DFT results

At the r²SCAN level, HgIn [R-3m] shows a density of 10.16 g/cm³, an energy above competing phases of -6 meV/atom, a cohesive energy of 1.45 eV/atom and a states at Fermi level of 0.43 per eV per atom.
At the r²SCAN+U level, Li<sub>3</sub>FeNbO<sub>5</sub> [P-1] shows a density of 4.35 g/cm³ and an energy above competing phases of 41 meV/atom.
At the r²SCAN level, GdNi<sub>2</sub>Al<sub>3</sub> [P6/mmm] shows a density of 6.21 g/cm³, an energy above competing phases of 23 meV/atom, a cohesive energy of 4.65 eV/atom and a states at Fermi level of 0.49 per eV per atom.
According to r²SCAN, SmZn<sub>2</sub>Ge<sub>2</sub> [I4/mmm] has a density of 7.47 g/cm³, an energy above competing phases of 71 meV/atom and a states at Fermi level of 0.35 per eV per atom.
At the PBEsol level, Na<sub>3</sub>Cu<sub>4</sub>Se<sub>4</sub> [P2/m] shows a density of 4.98 g/cm³ and a states at Fermi level of 0.26 per eV per atom.
At the optB86b-vdW level, CsNa<sub>2</sub>Au<sub>3</sub>P<sub>2</sub> [R-3m] shows a density of 7.05 g/cm³ and an energy above competing phases of 26 meV/atom.
At the r²SCAN level, CmIrAl [Pnma] shows a density of 13.17 g/cm³, an energy above competing phases of -59 meV/atom, a cohesive energy of 5.75 eV/atom and a states at Fermi level of 0.58 per eV per atom.
At the r²SCAN+U level, NaCa2Fe2O5 [C2] shows a density of 4.18 g/cm³.
At the PBE level, YH3 [Fm-3m] shows a density of 4.44 g/cm³, a cohesive energy of 3.29 eV/atom and a states at Fermi level of 0.09 per eV per atom. Experimentally, YH3 (hexagonal close-packed) has a density of 3.946 g/cm³ (X-ray density).
At the r²SCAN level, K<sub>2</sub>MgSnS<sub>4</sub> [I-4] shows a density of 2.58 g/cm³, an energy above competing phases of 9 meV/atom and a cohesive energy of 3.54 eV/atom.
According to r²SCAN-D4, Zn zeolitic imidazolate framework (position 2: Cl, positions 4 and 5: F) has a density of 1.43 g/cm³ and a largest sphere that fits of 10.0 Å.
At the r²SCAN level, Mg<sub>3</sub>CuAl<sub>3</sub>Si<sub>2</sub> [P3m1] shows a density of 2.70 g/cm³, an energy above competing phases of 87 meV/atom, a cohesive energy of 3.32 eV/atom and a states at Fermi level of 0.20 per eV per atom.